Calculated properties

formula, symmetry, functional, ΔHf [eV atom⁻¹]
MgMoPd6, P4/mmm, r²SCAN, -0.29
MoN₃W₂, "Cm, No. 8", PBEsol, -0.37